{"compound": "Ru₂B(101̄1) surface", "space_group": "P6₃/mmc", "method": "r²SCAN", "surface energy [J/m2]": 2.90}
{"compound": "Ca₃In₂P₄", "space_group": "Pnnm", "system": "free carriers (electrons)", "method": "r2SCAN + SOC", "highest power factor over relaxation time (300 K) [×10¹⁰ W/(m K² s)]": 8.6, "highest power factor over relaxation time (600 K) [×10¹⁰ W/(m K² s)]": 20, "highest power factor over relaxation time (900 K) [×10¹⁰ W/(m K² s)]": 31}
{"compound": "a-Al₂O₃-TiO₂ (38.7 mol% TiO₂, balance Al₂O₃)", "method": "r2SCAN+rVV10", "remark": "a learned potential made the glass", "density [g/cm³]": 3.393, "Young's modulus [GPa]": 147.106, "mean coordination of the cations": 4.929, "mean bond length [Å]": 1.850, "formation energy [eV/atom]": -3.234}
{"compound": "CuAu₂BiIn", "space_group": "P3m1", "method": "r²SCAN", "volume [Å³/atom]": 21.1}
{"compound": "TiTaRu₂", "space_group": "Cmcm", "method": "OFR2", "remark": "doubtful: the average over energy may be far from the value at the Fermi level itself, and can even change the other way", "density of states within about 0.2 eV of the Fermi level [states/eV per atom]": 1.023}
{"compound": "Co₃InSn₅", "space_group": "C2/m", "method": "r²SCAN", "states at the Fermi level [per eV per atom]": 0.15}
{"compound": "VMoMnGe", "space_group": "F-43m", "method": "SOGGA", "remark": "not the ground state; without LO-TO splitting", "top optical phonon [cm-1]": 260}
{"compound": "Cs₂Tl₃Bi", "space_group": "C2/c", "method": "r²SCAN", "states at the Fermi level per eV per atom of its element (Tl 6s)": 0.032, "states at the Fermi level per eV per atom of its element (Tl 6p)": 0.40, "states at the Fermi level per eV per atom of its element (Bi 6s)": 0.009, "states at the Fermi level per eV per atom of its element (Bi 6p)": 0.80}
{"compound": "Ba₈RhP₃Br₄", "space_group": "R3̄m", "method": "r2SCAN+rVV10", "electron mass (in the ab plane) [m_e]": 1.1, "electron mass (along c) [m_e]": 0.84}
{"compound": "Ba₃TiP₃", "space_group": "Cmce", "method": "HSE", "sizes of the largest moments within atomic spheres (Ti) [μB]": 0.51}
{"compound": "Ti₄Ir₃", "space_group": "R3̄", "method": "optPBE-vdW", "density of states within about 0.4 eV of the Fermi level [states/eV per atom]": 1.018}
{"compound": "LiVIrAl", "space_group": "F4̄3m", "method": "MS2", "volume [Å³/atom]": 13.1}